Simulation summary

At the PET-OMat-S (machine-learned potential) level, Zn$_4$SnSe$_5$ (space group I4/mmm, no. 139) shows a unit cell volume (20 atoms) of 423.1 Å³.
At the r2SCAN level, Hg$_3$BeS$_4$ (space group I$\bar{4}$2m, no. 121) shows a unit cell volume of 360.1 Å³ and a number of formula units Z of 2.
According to SevenNet-l3i5 (machine-learned potential), NiFeMn$_4$B$_4$ (space group C2/m, no. 12) has a volume of the unit cell (Z = 2) of 179.6 Å³.
At the LAK level, vacancy-ordered double perovskite Rb$_2$TeBr$_6$ (space group Fm$\bar{3}$m, no. 225) shows a unit cell volume of 1271 Å³, a number of atoms in the cell of 36 and a volume per atom of 35.31 Å³.
At the r²SCAN+rVV10 level, CoSeBr (space group Pmmn) shows a cell volume V (Z = 2) of 125.6 Å³ and a volume per atom of 20.93 Å³.
According to PET-MAD-S 1.6+D3(BJ) (machine-learned potential), C$_3$H$_{12}$GaN (space group R3m, no. 160) has a unit cell volume (hexagonal axes) of 487.1 Å³ and a number of atoms in the cell of 51.
According to HSE06, Cd$_3$O$_2$S (space group Cmcm, no. 63) has a cell volume V of 433.2 Å³ and a number of atoms in the cell of 24.
At the r2SCAN level, PbThRb$_2$SeS$_3$ (space group Pm, no. 6) shows a volume of the unit cell (Z = 1) of 249.8 Å³.
At the r2SCAN level, AgHf$_2$ (space group I4/mmm, no. 139) shows a cell volume of 122.7 Å³ and a number of atoms in the cell of 6.
At the rev-vdW-DF2 level, PtC2O4 (space group P21/c) shows a unit cell volume of 177.5 Å³ and a number of formula units Z of 2.
At the r²SCAN+rVV10 level, Mg$_3$Sb$_2$ (space group C2/m, no. 12) shows a unit cell volume of 809.4 Å³ and a number of atoms in the cell of 30.
At the r2SCAN level, Sc2PdAuGa4 (space group Amm2) shows a cell volume V (16 atoms) of 274.1 Å³.
At the r²SCAN+U+rVV10 level, WCoCl$_5$ (space group C222$_1$, no. 20) shows a unit cell volume (28 atoms) of 674.2 Å³.
At the r²SCAN+D3 level, KV4O10 (space group Cmcm) shows a unit-cell volume (60 atoms) of 781.2 Å³.
According to r2SCAN, AlPd$_3$ (space group Pm$\bar{3}$m, no. 221) has a unit-cell volume of 58.04 Å³ and a number of atoms in the cell of 4.
At the PBEsol level, InLuF$_4$ (space group C2/c, no. 15) shows a unit cell volume (24 atoms) of 429.9 Å³.